Calculated properties

We ran r2SCAN+U on triclinic Co4B2S6O25 (space group P-1) and found that its average Bader volume per Co atom is 9.4 Å³, its average Bader volume per B atom is 1.1 Å³, its average Bader volume per S atom is 3.4 Å³ and its average Bader volume per O atom is 14.4 Å³.

When trigonal BaCdO2 (space group P3_121) is calculated with DFT-r2SCAN (remark: doubtful), the directional harmonic mean hole mass ⟨1/mh*⟩⁻¹ is 4.020 m_e.

We ran HSE06+D3(BJ) on trigonal ordered TaSe0.75S1.25 (space group P3m1) and found that its electronic DOS in a window of about ±0.4 eV centered on the Fermi energy is 0.363 states/eV per atom.

We ran r2SCAN with HSE06 band edges on an Al dopant on a Zn site in orthorhombic CdZn4Se4S (space group Imm2) (Wyckoff 4d, x = 0, y = 0.4, z = 0.02) and found that its (0/+) donor level above the valence band is 2.28 eV and its (0/+) donor level below the conduction band is 0.02 eV.

When orthorhombic C3H3O2Br (space group Cmc2_1) is calculated with r2SCAN+rVV10, the energy above the hull (EAH) is 289 meV/atom, the cohesion energy is 4.55 eV atom⁻¹ and the crystal density is 2.41 g/cm³.

When rhombohedral Ti2MnB6 (space group R-3m) is calculated with DFT-PBEsol, the formation energy from the elements is -0.8 eV atom⁻¹.

When n-type carriers in monoclinic Cu2HgSnTeSe3 (space group Cm) is calculated with r2SCAN with spin–orbit coupling (remark: The undoped crystal's own electrons and holes change the coefficient by 10 μV/K or more up to 10¹⁹ per cm³ at 300 K, up to 10¹⁹ at 600 K and up to 10²⁰ at 900 K, and the second set's often at heavier doping and lower temperature too. Those values hang on the overlap, and on giving electrons and holes the same relaxation time. r2SCAN can close a real gap), the 300 K Seebeck coefficient when doped to 1e+18 carriers per cubic centimeter is -27 μV/K, the 300 K Seebeck coefficient when doped to 1e+19 carriers per cubic centimeter is -51 μV/K and the 300 K Seebeck coefficient when doped to 1e+20 carriers per cubic centimeter is -44 μV/K.

We ran r2SCAN+U on MgV2(PO4)2 (space group C2/c) and found that its shortest P–O distance is 1.52 Å, its shortest V–O distance is 2.04 Å and its shortest Mg–O distance is 2.08 Å.

We ran r2SCAN+rVV10 with dielectric-dependent hybrid r2SCAN band edges on the AlGaAs2(100) [zincblende (110)]/AlInAs2(112) [zincblende (110)] interface, fit 3 (remark: not checked against measurements) and found that its VBO (AlGaAs2 relative to AlInAs2) is -0.14 eV and its CBO (AlGaAs2 relative to AlInAs2) is 0.13 eV.

When monoclinic Cs3Ag3Ta2S8 (space group C2) is calculated with r2SCAN+rVV10, the Cs 5p electron count per atom (filled states) is 6.0, the centroid of the occupied Cs 5p PDOS (E_VBM = 0) is -7.86 eV, the Ag 4d electron count per atom (filled states) is 9.7, the centroid of the occupied Ag 4d PDOS (E_VBM = 0) is -3.51 eV, the Ta 5d electron count per atom (filled states) is 3.8 and the S 3p electron count per atom (filled states) is 4.7.

We ran r2SCAN+rVV10 on monoclinic KTl2RuBr8 (space group P2/m) and found that its DOS-weighted average of E − EF over occupied Ru 4d states is -2.31 eV, its Br 4p electron count per atom (filled states) is 5.3 and its DOS-weighted average of E − EF over occupied Br 4p states is -2.95 eV.

When monoclinic Zr2MnSi2 (space group C2/m) is calculated with DFT-r2SCAN, the electronic density of states at the Fermi level N(EF) is 0.39 per eV per atom.

When tetragonal Ca2Sb (space group I4/mmm) is calculated with r2SCAN with spin–orbit coupling (remark: The undoped crystal's own electrons and holes change the coefficient by 10 μV/K or more up to 10²⁰ per cm³ at 300 K, up to 10²¹ at 600 K and up to 10²¹ at 900 K, and the second set's often at heavier doping and lower temperature too. Those values, of which some even have their sign reversed, hang on the gap, and on giving electrons and holes the same relaxation time. r2SCAN usually makes a gap too narrow. HSE06 gives these bands a gap of 0.43 eV), the intrinsic Seebeck coefficient at 300 K is -61 μV/K, the intrinsic Seebeck coefficient at 600 K is -73 μV/K and the intrinsic Seebeck coefficient at 900 K is -84 μV/K.

We ran DFT-r2SCAN on hexagonal Ti6CoBi2 (space group P-62m) (remark: metallic, and in good metals electrons carry most of the heat) and found that its bulk-to-shear modulus ratio is 1.94, its longitudinal wave speed cL is 4.83 km/s, its vt is 2.67 km/s, its mean acoustic wave velocity is 2.97 km/s, its Debye characteristic temperature is 336 K and its amorphous limit of the lattice thermal conductivity is 0.81 W/m·K.

We ran r2SCAN+rVV10 on monoclinic SbS2 (space group C2/m) and found that its largest phonon frequency in the Brillouin zone is 482 cm-1, its average phonon wavenumber is 186 cm-1, its θD (from mean phonon frequency) is 357 K, its largest phonon band gap is 129 cm-1, its ZPE is 34.6 meV/atom and its cV(298 K) is 0.370 J/g·K.

When monoclinic Be2Sn2AsP3 (space group C2) is calculated with DFT-r2SCAN, the formation energy from the elements is -0.3 eV atom⁻¹.